Computed values

r2SCAN meta-GGA gives K2B12F12 (space group C2/c) a hole mass along the b-axis of 39 m_0. r2SCAN meta-GGA predicts that Rb2In2As2O7 (space group P-3m1) has an effective mass of holes in the a–b plane of 9.7 m_0 and a hole mass parallel to the c-axis of 6.2 m_0.